DFT results

## CoMnTe (F$\bar{4}$3m, #216)
DFT-r2SCAN results
unit cell volume: 199.7 Å³
number of formula units Z: 4

## CuAl$_2$PSe$_2$ (I$\bar{4}$m2, #119)
PET-MAD-S 1.6 (machine-learned potential) results
unit cell volume (Z = 2): 254.7 Å³

## CaScIn$_6$ (P4/mmm, #123)
PET-OMat-S (machine-learned potential) results
unit cell volume (Z = 1): 201.1 Å³

## Bi$_2$O$_5$ (C2/c, #15)
r²SCAN+rVV10 results
unit cell volume (Z = 4): 373.0 Å³